Simulation summary

Task: estimate the DFT (r2SCAN) result for Ca2RuPtSn4 (Amm2, orthorhombic).
Answer: field gradient Vzz (Ru) -3.55 ×10²¹ V/m², quadrupole coupling size (Ru) 39.5 MHz and highest NQR line (Ru) 11.3 MHz

Q: What does r2SCAN+rVV10 give for Li2SeCl6 (R-3)?
A: The field gradient Vzz (Li) is 0.00 ×10²¹ V/m², the field gradient Vzz (Se) is -0.22 ×10²¹ V/m², the field gradient's asymmetry (Se) is 0.00, the field gradient Vzz (Cl) is 20.6 ×10²¹ V/m², the field gradient's asymmetry (Cl) is 0.05 and the quadrupole coupling size (Cl) is 40.7 MHz.